{"formula": "calcium iridium boride (Ca₃Ir₇B₂)", "sg": "R3̄m", "xc": "r²SCAN", "real part ε1 of the complex permittivity for 633 nm light": -15, "imaginary part of the relative permittivity at 633 nm": 26}
{"formula": "barium strontium iron oxide (BaSrFe₂O₆)", "sg": "P4/mmm", "case": "spiral order, spins rotating in 120° steps", "xc": "PBEsol", "remark": "doubtful", "net magnetic moment μ [Bohr magnetons per atom]": 0.00}